First-principles data

formula; symmetry; theory; result
Au2CdGeSe4; I-42m; SevenNet-l3i5+D3(BJ) (machine-learned potential); "conventional cell volume (Z = 2) 421.8 Å³; volume per atom 26.36 Å³"
TiVS4; P-3m1; PBE+D3(BJ); "conventional cell volume 101.7 Å³; number of formula units Z 1; volume per atom 16.95 Å³"
Zn8SeTe7; Pmm2; DFT (PBEsol); "conventional cell volume 433.3 Å³; number of atoms in the cell 16; volume per atom 27.08 Å³"
Al5Ga3Ge4O20; P1; MACE-MPA-0 (machine-learned potential); "conventional cell volume 388.6 Å³; number of formula units Z 1; volume per atom 12.15 Å³"
ramsdellite TiO2; -; optPBE-vdW; "conventional cell volume (12 atoms) 139.0 Å³; volume per atom 11.58 Å³"
CrNi23Sn8; Amm2; r2SCAN meta-GGA; "conventional cell volume 811.5 Å³; number of formula units Z 2"
Lu2Si2O7; P4_12_12; r2SCAN meta-GGA; conventional cell volume (44 atoms) 513.5 Å³
zinc-blende GaSb; F-43m; DFT (PBE); "conventional cell volume 240.3 Å³; number of formula units Z 4"
LiScAuIn; F-43m; r2SCAN meta-GGA; "conventional cell volume 288.0 Å³; number of atoms in the cell 16; volume per atom 18.00 Å³"
BiSb3O4(AsO4)4; P1; r2SCAN+D4; conventional cell volume (Z = 1) 402.1 Å³
CrTiF5; Immm; r2SCAN meta-GGA; "conventional cell volume 193.1 Å³; number of atoms in the cell 14; volume per atom 13.79 Å³"
AuBiTe2; P3m1; DFT (PBE); conventional cell volume (4 atoms) 152.3 Å³
Ta4Al; Fmmm; DFT (PBEsol); "conventional cell volume (20 atoms) 344.0 Å³; volume per atom 17.20 Å³"
Ba2Sc2O5; P4/mmm; MACE-MPA-0 (machine-learned potential); conventional cell volume (Z = 1) 146.2 Å³
Nb4MoSb4; I4/m; r2SCAN meta-GGA; conventional cell volume (18 atoms) 382.5 Å³
T2-Mo5SiB2; -; r2SCAN meta-GGA; conventional cell volume (32 atoms) 402.2 Å³